zinc indium selenide (space group I-4, tetragonal) / r²SCAN+rVV10 / unit cell volume (14 atoms) 375.1 Å³
Al4Ir5Hf (space group P4/mmm, tetragonal) / DFT-PBEsol / volume of the unit cell (Z = 1) 140.6 Å³ / volume per atom 14.06 Å³
CsTa5Te10 (space group Amm2) / r²SCAN+rVV10 / unit-cell volume (32 atoms) 1160 Å³
IrMnYGe2 (space group F222, orthorhombic) / DFT-r2SCAN / volume of the conventional unit cell (Z = 4) 350.4 Å³
Bi4CdZnSr4 (space group Cm, monoclinic) / DFT-PBEsol / cell volume V 669.3 Å³ / number of formula units Z 2
Ta7W (space group Cmmm) / DFT-r2SCAN / unit cell volume (Z = 2) 283.8 Å³ / volume per atom 17.74 Å³
HfSc2Te4 (space group C2/m, monoclinic) / r²SCAN+rVV10 / unit-cell volume 389.3 Å³ / number of formula units Z 2
Al5Co2Ta (space group I4/mmm, tetragonal) / DFT-r2SCAN / volume of the unit cell (Z = 2) 215.8 Å³ / volume per atom 13.49 Å³
ordered Ta0.5Nb0.5P (space group Imm2, orthorhombic) / DFT-PBE / volume of the unit cell (8 atoms) 127.7 Å³
In2GaAlSb2As2 (space group Pmm2) / DFT-PBE / volume of the unit cell 240.2 Å³ / number of atoms in the cell 8
AgCuMgI4 (space group Aem2, orthorhombic) / PET-OMat-S (machine-learned potential) / cell volume 1016 Å³ / number of formula units Z 4
MnBa24Si7O40 (space group I-4m2, tetragonal) / r²SCAN0 / unit cell volume (144 atoms) 2383 Å³
UHo3K3S8 (space group R-3m, rhombohedral) / r²SCAN+rVV10 / cell volume (hexagonal axes, Z = 3) 1213 Å³ / volume per atom 26.96 Å³
Co3MnGe2 (space group P-3m1, trigonal) / DFT-r2SCAN / unit-cell volume (12 atoms) 140.9 Å³
CeSnO4 (space group P4/mmm) / rev-vdW-DF2 / unit cell volume 76.99 Å³ / number of atoms in the cell 6
InCr2TaB4 (space group Pmmm, orthorhombic) / DFT-PBEsol / volume of the conventional unit cell (Z = 1) 80.57 Å³